| Crystal | Space group | Theory | Atomic volume [Å³ per atom] |
|---|---|---|---|
| C7Si | P-43m | PET-OMAD-S (machine-learned potential) | 7 |